{"compound": "Bi2NpO6", "space_group": "Pnnm", "method": "r2SCAN meta-GGA", "sizes of spin moments (with spin-orbit coupling, Np) [μB]": 0.81, "net spin moment (with spin-orbit coupling) [μB per formula unit]": 0.93}
{"compound": "Zr3PtAl3Si2", "space_group": "P-62m", "method": "r2SCAN meta-GGA", "sizes of spin moments (with spin-orbit coupling, Zr) [μB]": 0.15, "net spin moment (with spin-orbit coupling) [μB per formula unit]": 0.86}
{"compound": "Cs2PaPuS4", "space_group": "P2/m", "method": "r2SCAN+rVV10", "sizes of spin moments (with spin-orbit coupling, Pa) [μB]": 0.97, "sizes of spin moments (with spin-orbit coupling, Pu) [μB]": 4.75, "net spin moment (with spin-orbit coupling) [μB per formula unit]": 6.74}
{"compound": "Hf2Co4Ga3", "space_group": "C2/m", "method": "r2SCAN meta-GGA", "sizes of spin moments (with spin-orbit coupling, Co) [μB]": 1.20}
{"compound": "SrCr2SnO6", "space_group": "R3", "method": "r2SCAN+U", "sizes of spin moments (with spin-orbit coupling, Cr) [μB]": 2.41}
{"compound": "PuMgSnH", "space_group": "P4/nmm", "method": "r2SCAN meta-GGA", "sizes of spin moments (with spin-orbit coupling, Pu) [μB]": 4.37}
{"compound": "Na3UF8", "space_group": "I4/mmm", "method": "r2SCAN+U", "sizes of spin moments (with spin-orbit coupling, U) [μB]": 0.80, "net spin moment (with spin-orbit coupling) [μB per formula unit]": 0.93}
{"compound": "GeV4Te8", "space_group": "F-43m", "method": "r2SCAN+rVV10", "sizes of spin moments (with spin-orbit coupling, V) [μB]": 1.98, "sizes of spin moments (with spin-orbit coupling, Te) [μB]": 0.13, "net spin moment (with spin-orbit coupling) [μB per formula unit]": 7.61}
{"compound": "UNb2O7", "space_group": "Cmcm", "method": "r2SCAN+U", "sizes of spin moments (with spin-orbit coupling, U) [μB]": 1.53, "net spin moment (with spin-orbit coupling) [μB per formula unit]": 1.87}
{"compound": "BaPu2F8", "space_group": "P-1", "method": "r2SCAN+U", "sizes of spin moments (with spin-orbit coupling, Pu) [μB]": 4.28}
{"compound": "Tl5Pu3O12", "space_group": "P-62m", "method": "r2SCAN meta-GGA", "sizes of spin moments (with spin-orbit coupling, Pu) [μB]": 1.47, "net spin moment (with spin-orbit coupling) [μB per formula unit]": 4.64}
{"compound": "CuNpO2(TeO3)2", "space_group": "P-1", "method": "r2SCAN+rVV10", "sizes of spin moments (with spin-orbit coupling, Cu) [μB]": 0.64, "sizes of spin moments (with spin-orbit coupling, Np) [μB]": 0.91}
{"compound": "PuSb2", "space_group": "Cmce", "method": "r2SCAN+rVV10", "sizes of spin moments (with spin-orbit coupling, Pu) [μB]": 4.72}
{"compound": "InIrO4", "space_group": "P2/c", "method": "r2SCAN meta-GGA", "sizes of spin moments (with spin-orbit coupling, Ir) [μB]": 0.58}
{"compound": "V2IrSi2", "space_group": "P4/mbm", "method": "r2SCAN meta-GGA", "sizes of spin moments (with spin-orbit coupling, V) [μB]": 1.35}
{"compound": "Cs3Ce3ThSe8", "space_group": "R-3m", "method": "r2SCAN+rVV10", "sizes of spin moments (with spin-orbit coupling, Ce) [μB]": 1.00, "net spin moment (with spin-orbit coupling) [μB per formula unit]": 0.99}